[r2SCAN meta-GGA] La3AgIn2 (P4/mmm): energy span of the magnon dispersion = 291 meV
[r2SCAN meta-GGA] BaPtSbO6 (P312): energy span of the magnon dispersion = 40 meV
[r2SCAN meta-GGA] Sc2RhPt9 (P4/mmm): energy span of the magnon dispersion = 229 meV